Simulation summary

PbCdSn₂Se₄ [C2/m, no. 12] by PET-OMat-S (machine-learned potential) => cell volume V 439.4 Å³, number of formula units Z 2